Calculated properties

r2SCAN gives SnAg3Sr4 (No. 25) a unit cell volume (Z = 1) of 261.7 Å³.
HSE06 predicts that Cd3Sn2Se2Te3 (C2/m) has a volume of the unit cell (20 atoms) of 558.5 Å³.